First-principles data

crystal; space group; method; remark; result
tetragonal magnesium iron oxide MgFeO₂; No. 141; DFT-r2SCAN; -; total magnetic moment 0.00 μB/formula unit
Si2Te3; P-31m; r²SCAN+rVV10; -; total magnetic moment 0.00 μB/formula unit
CrCO3; P21/m; r²SCAN+U; -; magnetic moment 0.00 μB per formula unit
hexagonal iridium hafnium silicide Ir₂HfSi; No. 194; DFT-r2SCAN; -; total magnetic moment 0.00 μB per formula unit
tetragonal magnesium manganese ruthenium carbide MgMnRu₂C; No. 123; DFT-r2SCAN; -; magnetic moment 0.00 μB/formula unit
rhombohedral Sb₈S₃; No. 166; optB86b-vdW; -; magnetic moment per formula unit 0.00 μB
tetragonal Ti-Ag compound Ti₅Ag₃; No. 115; WC; another spin order may be lower; net moment 1.49 μB/formula unit
Ta3MoS6; P6322; DFT-r2SCAN; -; magnetic moment 0.00 μB/formula unit
tetragonal cesium iron fluoride Cs₂FeF₄; No. 139; PBE+U; -; total spin moment 0.00 μB per formula unit
Fe5RuPd4; Cmmm; DFT-r2SCAN; another spin order may be lower; total magnetic moment 17.23 μB/formula unit
β-iron monoboride; -; DFT-PBE; -; magnetic moment 1.17 μB/formula unit
cubic Mg-Pd-Ga compound Mg₄PdGa; No. 216; DFT-r2SCAN; -; total magnetic moment 0.00 μB per formula unit
cubic MnAl (manganese aluminum); No. 221; DFT-HSE06; another spin order may be lower; net moment per formula unit 3.47 μB
monoclinic Mg₄MnCd₃S₄Te₄; No. 8; DFT-HSE06; another spin order may be lower; magnetic moment per formula unit 5.00 μB
Na3Fe2ZnF9; P4/mmm; DFT-r2SCAN; -; net moment 0.01 μB per formula unit
orthorhombic hafnium aluminum germanide Hf₃AlGe₅; No. 38; DFT-r2SCAN; -; net magnetic moment per formula unit 0.00 μB